DFT-r2SCAN run on LaIr2P (P4/nmm) finished: cell volume (Z = 2) = 157.3 Å³
DFT-PBEsol run on AuAg9InBi (Pm) finished: cell volume (Z = 1) = 216.1 Å³
PET-OMAD-S (machine-learned potential) run on Ta5Pb (Cmmm) finished: cell volume (Z = 2) = 220.8 Å³
r2SCAN+rVV10 run on PdPtBi6 (R-3) finished: cell volume (hexagonal axes, Z = 3) = 658.3 Å³
DFT-PBEsol run on HfZrN2 (P4/mmm) finished: cell volume = 46.24 Å³, number of formula units Z = 1
PET-OMAD-S (machine-learned potential) run on potassium tetrabromopalladate(II) (P4/mmm) finished: cell volume = 231.5 Å³, number of atoms in the cell = 7
DFT-PBE run on RbPt2Ge2 (Fmmm) finished: cell volume = 511.6 Å³, number of formula units Z = 4, volume per atom = 25.58 Å³
Stillinger-Weber (force field) run on Zn6SSe5 (P3m1) finished: cell volume = 267.6 Å³, number of formula units Z = 1
DFT-r2SCAN run on Sr2CaCu9 (R-3m) finished: cell volume (hexagonal axes) = 605.2 Å³, number of atoms in the cell = 36
PBEsol+D3(BJ) run on KAg2PTe4 (I-42m) (remark: doubtful: it relaxed to a cell whose proportions differ from the given one's by over 8%) finished: cell volume (Z = 2) = 453.0 Å³, volume per atom = 28.31 Å³
DFT-PBEsol run on Ca2In2I5Cl (Amm2) finished: cell volume = 714.2 Å³, number of formula units Z = 2
MACE-MPA-0+D3(BJ) (machine-learned potential) run on Rh3P3I4Cl2 (Cm) finished: cell volume = 590.7 Å³, number of atoms in the cell = 24
r2SCAN+U+rVV10 run on BiCuNi2O6 (Ibca) finished: cell volume = 883.2 Å³, number of atoms in the cell = 80, volume per atom = 11.04 Å³
DFT-r2SCAN run on Ca2LaAg9 (R-3m) finished: cell volume (hexagonal axes) = 774.4 Å³, number of formula units Z = 3, volume per atom = 21.51 Å³
SCAN run on Ba2Ag2Te3 (C2/m) finished: cell volume = 936.3 Å³, number of atoms in the cell = 28
DFT-HSE06 run on MgZr3Zn2NiAl2 (Amm2) finished: cell volume (18 atoms) = 311.9 Å³